Within PET-MAD, harmonic, on a structure that the potential relaxed and DFT didn't, Bi<sub>2</sub>GaGe (#6) is found to have a lowest optical phonon at Γ (negative if imaginary) by a learned potential of -5 cm⁻¹, a highest phonon at Γ without the LO shift by a learned potential of 293 cm⁻¹, a lowest phonon among the waves that double the cell (negative if imaginary) by a learned potential of -5 cm⁻¹ and a top of the phonon spectrum by a learned potential of 293 cm⁻¹.